{"compound": "Al3Rh2Sr2", "space_group": "No. 12", "method": "r²SCAN", "absorption of a small sphere in water (400 to 700 nm) [μm²/μm³]": 23, "absorption of a small sphere in water (700 to 1350 nm) [μm²/μm³]": 7.6}
{"compound": "Ba2RhHfO6", "space_group": "Fm-3m", "method": "r²SCAN", "absorption of a small sphere in water (400 to 700 nm) [μm²/μm³]": 3.6, "absorption of a small sphere in water (700 to 1350 nm) [μm²/μm³]": 0.91}
{"compound": "Zn3Pd2Hf", "space_group": "No. 191", "method": "r²SCAN", "absorption of a small sphere in water (400 to 700 nm) [μm²/μm³]": 20, "absorption of a small sphere in water (700 to 1350 nm) [μm²/μm³]": 5.2}
{"compound": "Pd7La3P4", "space_group": "No. 12", "method": "r²SCAN", "absorption of a small sphere in water (400 to 700 nm) [μm²/μm³]": 14, "absorption of a small sphere in water (700 to 1350 nm) [μm²/μm³]": 5.7}
{"compound": "ordered ScMg0.25Zn0.75", "space_group": "No. 123", "method": "r²SCAN", "absorption of a small sphere in water (400 to 700 nm) [μm²/μm³]": 22, "absorption of a small sphere in water (700 to 1350 nm) [μm²/μm³]": 5.9}
{"compound": "BaCuGa", "space_group": "P213", "method": "r²SCAN", "absorption of a small sphere in water (400 to 700 nm) [μm²/μm³]": 21, "absorption of a small sphere in water (700 to 1350 nm) [μm²/μm³]": 4.6}
{"compound": "NiZr2SiP", "space_group": "No. 194", "method": "r²SCAN", "absorption of a small sphere in water (400 to 700 nm) [μm²/μm³]": 13, "absorption of a small sphere in water (700 to 1350 nm) [μm²/μm³]": 5.6}
{"compound": "Hf2Sb", "space_group": "No. 139", "method": "r²SCAN", "absorption of a small sphere in water (400 to 700 nm) [μm²/μm³]": 8.9, "absorption of a small sphere in water (700 to 1350 nm) [μm²/μm³]": 4.2}
{"compound": "Mo5W", "space_group": "No. 65", "method": "r²SCAN", "absorption of a small sphere in water (400 to 700 nm) [μm²/μm³]": 9.0, "absorption of a small sphere in water (700 to 1350 nm) [μm²/μm³]": 4.8}
{"compound": "Ag5PSe6", "space_group": "No. 12", "method": "r²SCAN", "absorption of a small sphere in water (400 to 700 nm) [μm²/μm³]": 19, "absorption of a small sphere in water (700 to 1350 nm) [μm²/μm³]": 9.3}
{"compound": "Zn3Ag", "space_group": "No. 63", "method": "r²SCAN", "absorption of a small sphere in water (400 to 700 nm) [μm²/μm³]": 8.4, "absorption of a small sphere in water (700 to 1350 nm) [μm²/μm³]": 4.0}
{"compound": "AgHfSi", "space_group": "No. 187", "method": "r²SCAN", "absorption of a small sphere in water (400 to 700 nm) [μm²/μm³]": 12, "absorption of a small sphere in water (700 to 1350 nm) [μm²/μm³]": 3.6}
{"compound": "Sc5Mg2RhPt2", "space_group": "P4/mbm", "method": "r²SCAN", "absorption of a small sphere in water (400 to 700 nm) [μm²/μm³]": 20, "absorption of a small sphere in water (700 to 1350 nm) [μm²/μm³]": 5.9}
{"compound": "Ir4MgLa2Ge3", "space_group": "No. 115", "method": "r²SCAN", "absorption of a small sphere in water (400 to 700 nm) [μm²/μm³]": 14, "absorption of a small sphere in water (700 to 1350 nm) [μm²/μm³]": 5.8}
{"compound": "ordered Ba0.5Sr0.5Sn0.5Ge0.5", "space_group": "No. 38", "method": "r²SCAN", "absorption of a small sphere in water (400 to 700 nm) [μm²/μm³]": 10, "absorption of a small sphere in water (700 to 1350 nm) [μm²/μm³]": 5.0}
{"compound": "AlDy3C", "space_group": "No. 221", "method": "r²SCAN", "absorption of a small sphere in water (400 to 700 nm) [μm²/μm³]": 11, "absorption of a small sphere in water (700 to 1350 nm) [μm²/μm³]": 4.9}
{"compound": "FeMnScC2", "space_group": "No. 119", "method": "r²SCAN", "absorption of a small sphere in water (400 to 700 nm) [μm²/μm³]": 16, "absorption of a small sphere in water (700 to 1350 nm) [μm²/μm³]": 5.3}
{"compound": "SnInAu3", "space_group": "No. 11", "method": "r²SCAN", "absorption of a small sphere in water (400 to 700 nm) [μm²/μm³]": 15, "absorption of a small sphere in water (700 to 1350 nm) [μm²/μm³]": 2.6}
{"compound": "La4YCu5", "space_group": "P4/mmm", "method": "r²SCAN", "absorption of a small sphere in water (400 to 700 nm) [μm²/μm³]": 22, "absorption of a small sphere in water (700 to 1350 nm) [μm²/μm³]": 7.6}
{"compound": "Au2PdZr", "space_group": "No. 59", "method": "r²SCAN", "absorption of a small sphere in water (400 to 700 nm) [μm²/μm³]": 12, "absorption of a small sphere in water (700 to 1350 nm) [μm²/μm³]": 6.1}
{"compound": "Pb2AgSrCl8", "space_group": "No. 10", "method": "r2SCAN+rVV10", "absorption of a small sphere in water (400 to 700 nm) [μm²/μm³]": 4.5, "absorption of a small sphere in water (700 to 1350 nm) [μm²/μm³]": 6.5}
{"compound": "Ga3NiLa2", "space_group": "No. 69", "method": "r²SCAN", "absorption of a small sphere in water (400 to 700 nm) [μm²/μm³]": 22, "absorption of a small sphere in water (700 to 1350 nm) [μm²/μm³]": 7.7}
{"compound": "Sn8IrCa2", "space_group": "No. 123", "method": "r²SCAN", "absorption of a small sphere in water (400 to 700 nm) [μm²/μm³]": 12, "absorption of a small sphere in water (700 to 1350 nm) [μm²/μm³]": 2.7}
{"compound": "Ba2AgZn2", "space_group": "C2/m", "method": "r²SCAN", "absorption of a small sphere in water (400 to 700 nm) [μm²/μm³]": 42, "absorption of a small sphere in water (700 to 1350 nm) [μm²/μm³]": 5.3}